DFT results

WC-type vanadium nitride
functional: r²SCAN
temperature coefficient of resistivity at 300 K: 0.58 % per K
electrical resistivity at 77 K: 0.62 uOhm cm
resistivity of a 8 nm nanowire along the most favorable of the three axes at 300 K: 86 uOhm cm
current-weighted electron mean free path at 300 K: 38 nm
τ<sub>Drude</sub> (300 K): 96 fs
Wiedemann–Franz estimate of κ<sub>e</sub> at T = 300 K: 37 W m-1 K-1

IrPt<sub>2</sub>Sn<sub>3</sub>Y<sub>3</sub> in P-62m
functional: r²SCAN
temperature coefficient of resistivity at 300 K: 0.35 % per K
electrical resistivity at 77 K: 3.7 uOhm cm
resistivity of a 8 nm nanowire along the most favorable of the three axes at 300 K: 20 uOhm cm
current-weighted electron mean free path at 300 K: 10 nm
τ<sub>Drude</sub> (300 K): 18 fs
Wiedemann–Franz estimate of κ<sub>e</sub> at T = 300 K: 36 W m-1 K-1

Pd<sub>2</sub>SiSnSr in P4/nmm
functional: r²SCAN
temperature coefficient of resistivity at 300 K: 0.35 % per K
electrical resistivity at 77 K: 6.9 uOhm cm
resistivity of a 8 nm nanowire along the most favorable of the three axes at 300 K: 40 uOhm cm
current-weighted electron mean free path at 300 K: 5.8 nm
τ<sub>Drude</sub> (300 K): 6.5 fs
Wiedemann–Franz estimate of κ<sub>e</sub> at T = 300 K: 22 W m-1 K-1

Ca<sub>2</sub>InPd<sub>2</sub> in C2/c
functional: r²SCAN
temperature coefficient of resistivity at 300 K: 0.35 % per K
electrical resistivity at 77 K: 3.9 uOhm cm
resistivity of a 8 nm nanowire along the most favorable of the three axes at 300 K: 40 uOhm cm
current-weighted electron mean free path at 300 K: 18 nm
τ<sub>Drude</sub> (300 K): 28 fs
Wiedemann–Franz estimate of κ<sub>e</sub> at T = 300 K: 37 W m-1 K-1

orthorhombic platinum monogermanide
functional: r²SCAN
temperature coefficient of resistivity at 300 K: 0.35 % per K
electrical resistivity at 77 K: 4.5 uOhm cm
resistivity of a 8 nm nanowire along the most favorable of the three axes at 300 K: 34 uOhm cm
current-weighted electron mean free path at 300 K: 8.9 nm
τ<sub>Drude</sub> (300 K): 11 fs
Wiedemann–Franz estimate of κ<sub>e</sub> at T = 300 K: 33 W m-1 K-1

Zr5Ge3N in P63/mcm
functional: r²SCAN
temperature coefficient of resistivity at 300 K: 0.37 % per K
electrical resistivity at 77 K: 9.7 uOhm cm
resistivity of a 8 nm nanowire along the most favorable of the three axes at 300 K: 49 uOhm cm
current-weighted electron mean free path at 300 K: 4.4 nm
τ<sub>Drude</sub> (300 K): 11 fs
Wiedemann–Franz estimate of κ<sub>e</sub> at T = 300 K: 11 W m-1 K-1

SmGaSb2 in C2221
functional: r²SCAN
temperature coefficient of resistivity at 300 K: 0.35 % per K
electrical resistivity at 77 K: 8.0 uOhm cm
resistivity of a 8 nm nanowire along the most favorable of the three axes at 300 K: 61 uOhm cm
current-weighted electron mean free path at 300 K: 10 nm
τ<sub>Drude</sub> (300 K): 11 fs
Wiedemann–Franz estimate of κ<sub>e</sub> at T = 300 K: 18 W m-1 K-1

S<sub>2</sub>Sc<sub>4</sub>Se<sub>3</sub> in C2/m
functional: r²SCAN
temperature coefficient of resistivity at 300 K: 0.37 % per K
electrical resistivity at 77 K: 7.2 uOhm cm
resistivity of a 8 nm nanowire along the most favorable of the three axes at 300 K: 71 uOhm cm
current-weighted electron mean free path at 300 K: 4.6 nm
τ<sub>Drude</sub> (300 K): 9.4 fs
Wiedemann–Franz estimate of κ<sub>e</sub> at T = 300 K: 14 W m-1 K-1

AlGe<sub>2</sub>MgY in P3m1
functional: r²SCAN
temperature coefficient of resistivity at 300 K: 0.37 % per K
electrical resistivity at 77 K: 8.6 uOhm cm
resistivity of a 8 nm nanowire along the most favorable of the three axes at 300 K: 120 uOhm cm
current-weighted electron mean free path at 300 K: 17 nm
τ<sub>Drude</sub> (300 K): 27 fs
Wiedemann–Franz estimate of κ<sub>e</sub> at T = 300 K: 12 W m-1 K-1

CsCl-type LaTl
functional: PBEsol + spin-orbit coupling
temperature coefficient of resistivity at 300 K: 0.34 % per K
electrical resistivity at 77 K: 16 uOhm cm
resistivity of a 8 nm nanowire along the most favorable of the three axes at 300 K: 100 uOhm cm
current-weighted electron mean free path at 300 K: 6.1 nm
τ<sub>Drude</sub> (300 K): 6.8 fs
Wiedemann–Franz estimate of κ<sub>e</sub> at T = 300 K: 11 W m-1 K-1

La<sub>12</sub>Ni<sub>6</sub>Zn in Im-3
functional: r²SCAN
temperature coefficient of resistivity at 300 K: 0.34 % per K
electrical resistivity at 77 K: 65 uOhm cm
resistivity of a 8 nm nanowire along the most favorable of the three axes at 300 K: 300 uOhm cm
current-weighted electron mean free path at 300 K: 1.1 nm
τ<sub>Drude</sub> (300 K): 3.5 fs
Wiedemann–Franz estimate of κ<sub>e</sub> at T = 300 K: 2.6 W m-1 K-1